Calculated properties

With rigid-ion Morse (force field), we obtain for tetragonal silica (SiO2) in No. 87 a unit cell volume of 256.1 Å³, a number of formula units Z of 8 and a volume per atom of 10.67 Å³.